B2Na3Pt4 (Amm2) by DFT (PBEsol) => volume of the conventional unit cell (18 atoms) 308.2 Å³
TiP2O7 (P21/c) by r²SCAN+rVV10 => volume of the conventional unit cell (Z = 4) 496.8 Å³
AlCuIrTi (F-43m) by MACE-MPA-0 (machine-learned potential) => volume of the conventional unit cell (Z = 4) 227.3 Å³
Cd2Pb4Se5Te (P-3m1) by PET-OMAD-S (machine-learned potential) => volume of the conventional unit cell 325.0 Å³, number of formula units Z 1
Na2PtS2 (Immm) by PET-OMAD-S+D3(BJ) (machine-learned potential) => volume of the conventional unit cell (10 atoms) 184.5 Å³, volume per atom 18.45 Å³
C10H16N2O4 (P2_1) by r²SCAN+rVV10 => volume of the conventional unit cell 559.4 Å³, number of atoms in the cell 64, volume per atom 8.740 Å³
Au2In5Sr (C2/m) by HSE03 => volume of the conventional unit cell 400.9 Å³, number of formula units Z 2
Cl6Mn2Pb (P-31m) by r2SCAN meta-GGA => volume of the conventional unit cell (9 atoms) 230.6 Å³
Tl2S (P63/mmc) by r²SCAN+rVV10 => volume of the conventional unit cell 180.3 Å³, number of formula units Z 2
Cl8Cs3Pa (I-42m) by r²SCAN+rVV10 => volume of the conventional unit cell 829.4 Å³, number of formula units Z 2
ZrSi (zirconium monosilicide) (Pm-3m) by PW91 => volume of the conventional unit cell (2 atoms) 36.46 Å³, volume per atom 18.23 Å³
C24H20Cl2N4 (P-1) by r²SCAN+rVV10 => volume of the conventional unit cell (50 atoms) 482.5 Å³